crystal, symmetry, method, result
Au2RhTa, No. 51, DFT-r2SCAN, ρλ product along the least favorable axis 126 ×10⁻¹⁶ Ω m²
Zn2Ni5, No. 66, DFT-r2SCAN, ρλ product along the least favorable axis 15.0 ×10⁻¹⁶ Ω m²; current spin polarisation P 48 %